Formula & Symmetry & Functional & Remark & Result \\
\hline
X1-LSO & - & r²SCAN & - & unit cell volume 388.5 Å³; number of atoms in the cell 32 \\
SnIn$_3$I$_5$ & C2/c & r2SCAN+rVV10 & - & unit cell volume (Z = 8) 2689 Å³ \\
Zr4TiO10 & Immm & SevenNet-l3i5 (machine-learned potential) & - & unit cell volume (30 atoms) 329.5 Å³ \\
iron(II) fluoride & C2/m & r2SCAN+U & - & unit cell volume (Z = 10) 377.4 Å³ \\
Zn$_2$AuCaSi & I4mm & r²SCAN & - & unit cell volume 186.6 Å³; number of formula units Z 2 \\
tin telluride & P4$_2$/mmc & rev-vdW-DF2 & - & unit cell volume (4 atoms) 158.5 Å³; volume per atom 39.63 Å³ \\
CrNiNa$_2$F$_7$ & Imma & r2SCAN+U & - & unit cell volume 541.2 Å³; number of formula units Z 4 \\
As$_2$SSe$_2$ & Immm & PBEsol & - & unit cell volume 214.2 Å³; number of formula units Z 2 \\
Sc4Au3Ge & R-3m & r²SCAN & - & unit cell volume (hexagonal axes) 463.9 Å³; number of formula units Z 3; volume per atom 19.33 Å³ \\
Co$_2$TaB$_3$ & Pnma & r²SCAN & - & unit cell volume 212.2 Å³; number of atoms in the cell 24 \\
A15 PbNb$_3$ & - & r²SCAN & - & unit cell volume 153.2 Å³; number of atoms in the cell 8 \\
Ce3Pt4Ge2Si2 & Immm & PBEsol & - & unit cell volume 419.4 Å³; number of formula units Z 2; volume per atom 19.06 Å³ \\
CaSTe$_4$ & Cmcm & PBEsol & - & unit cell volume 815.1 Å³; number of formula units Z 4 \\
ordered Si$_{0.375}$Ge$_{0.625}$ & P$\bar{4}$3m & r²SCAN & - & unit cell volume 173.4 Å³; number of atoms in the cell 8 \\
MoFeNi & P3m1 & EAM (force field) & - & unit cell volume (Z = 1) 40.39 Å³; volume per atom 13.46 Å³ \\
MoVN$_2$ & P3m1 & LDA & - & unit cell volume (Z = 2) 71.91 Å³ \\
VSi & Amm2 & CHGNet 0.3.0 (machine-learned potential) & doubtful: it relaxed to a cell whose proportions differ from the given one's by over 8% & unit cell volume (4 atoms) 53.98 Å³; volume per atom 13.49 Å³ \\
Ni$_4$GdB & P6/mmm & PBE+U & - & unit cell volume 150.7 Å³; number of atoms in the cell 12 \\
AuPt$_4$Cs$_2$P$_2$ & Cmmm & r2SCAN+rVV10 & - & unit cell volume 423.7 Å³; number of atoms in the cell 18 \\
ordered AlP$_{0.5}$As$_{0.5}$ & P$\bar{4}$m2 & PBEsol & - & unit cell volume 173.3 Å³; number of atoms in the cell 8 \\
Hg$_6$S$_3$SeTe$_2$ & Cm & PBEsol & - & unit cell volume 693.3 Å³; number of formula units Z 2 \\
RbLaSn2O6 & P4/mmm & PBE & - & unit cell volume 140.8 Å³; number of formula units Z 1 \\
PbOsPAs & P3m1 & r²SCAN & - & unit cell volume 99.32 Å³; number of formula units Z 1 \\
GeSi$_8$ & F$\bar{4}$3m & HSE06 & - & unit cell volume (Z = 24) 4406 Å³ \\